orthorhombic sodium tantalum oxide (101) (space group Pnma) was studied in r2SCAN meta-GGA, where its surface energy equals 1.1 J/m².